DFT results

r²SCAN+U predicts that NaNpTaO₆ (sodium neptunium tantalum oxide) (space group P3̄1c, No. 163) has an E_VBM − E_VBM(opposite spin) of 0.28 eV and a spin splitting between the conduction band edges of 0.20 eV.
r²SCAN+rVV10 predicts that Cs₃Y₃NpSe₈ (cesium yttrium neptunium selenide) (space group R3̄m, No. 166) has an E_VBM − E_VBM(opposite spin) of 0.19 eV and a spin splitting between the conduction band edges of 0.81 eV.
r²SCAN+U predicts that Am2 Co1 O14 S2 Te2 (space group P1̄, No. 2) has an E_VBM − E_VBM(opposite spin) of 1.04 eV and a spin splitting between the conduction band edges of 2.38 eV.
r²SCAN+U predicts that TlPuWO₆ (thallium plutonium tungsten oxide) (space group Imma, No. 74) has an E_VBM − E_VBM(opposite spin) of 0.34 eV and a spin splitting between the conduction band edges of 0.63 eV.
r²SCAN+U predicts that Li₂SrNpCl₈ (lithium strontium neptunium chloride) (space group P2/m, No. 10) has an E_VBM − E_VBM(opposite spin) of 0.17 eV and a spin splitting between the conduction band edges of 0.72 eV.
r²SCAN+U+rVV10 predicts that RbAgMoCl₆ (rubidium silver molybdenum chloride) (space group P312, No. 149) has an E_VBM − E_VBM(opposite spin) of 0.20 eV and a spin splitting between the conduction band edges of 1.74 eV.
r²SCAN+rVV10 gives Pb₂NpS₄ (lead neptunium sulfide) (space group Pbam, No. 55) an E_VBM − E_VBM(opposite spin) of 0.36 eV and a spin splitting between the conduction band edges of 0.65 eV.
r²SCAN+U gives La₅FeRe₃O₁₆ (lanthanum iron rhenium oxide) (space group P1̄, No. 2) an E_VBM − E_VBM(opposite spin) of 0.27 eV and a spin splitting between the conduction band edges of 0.05 eV.
DFT-r2SCAN gives Ce1 I3 O9 (space group P2₁/c, No. 14) an E_VBM − E_VBM(opposite spin) of 3.01 eV and a spin splitting between the conduction band edges of 0.11 eV.
r²SCAN+rVV10 gives K₃Ce₂NpSe₆ (potassium cerium neptunium selenide) (space group C2/m, No. 12) an E_VBM − E_VBM(opposite spin) of 1.66 eV and a spin splitting between the conduction band edges of 0.28 eV.
DFT-r2SCAN predicts that Ca₂EuTaO₆ (calcium europium tantalum oxide) (space group Pc, No. 7) has an E_VBM − E_VBM(opposite spin) of 0.31 eV and a spin splitting between the conduction band edges of 3.76 eV.
r²SCAN+U gives In2GaNpCl6 (space group R3) an E_VBM − E_VBM(opposite spin) of 0.79 eV and a spin splitting between the conduction band edges of 0.25 eV.